First-principles data

When Hf₄ZnC₂S [P6̄m2] is calculated with DFT (r2SCAN), the cell volume is 124.9 Å³ and the number of atoms in the cell is 8.

When the mercury telluride HgTe [P4₂/mnm] is calculated with SevenNet-0 (machine-learned potential), the unit cell volume (Z = 4) is 312.4 Å³.

When Ti2Te [P63/mmc] is calculated with DFT (r2SCAN), the conventional cell volume is 121.1 Å³ and the number of formula units Z is 2.

When Ni12Ga3Ge [P4/mmm] is calculated with DFT (r2SCAN), the volume of the conventional unit cell is 177.1 Å³, the number of formula units Z is 1 and the volume per atom is 11.07 Å³.